Calculated properties

MgSnN$_{2}$ (I$\bar{4}$2d, No. 122), $\mathrm{Co_{Sn}}$ / r²SCAN with HSE06 band edges / (+2/+1) level's depth below the conduction band minimum 1.87 eV / (+1/0) level relative to the valence band maximum 1.19 eV / (+1/0) level's depth below the conduction band minimum 0.98 eV / (0/-1) level relative to the valence band maximum 1.83 eV